First-principles data

r2SCAN predicts that ScSi on ZnS(110) has a specific interface energy γi of -1.14 J m⁻².
r2SCAN gives the interface between PdGa5 and CdS (0001) a specific interface energy γi of 0.15 J m⁻².
r2SCAN predicts that Ti2Pd3 on CdSe(10-10) has a specific interface energy γi of 0.29 J m⁻².
r2SCAN predicts that the interface between WGe2 and AlN (0001) has a specific interface energy γi of 2.33 J m⁻².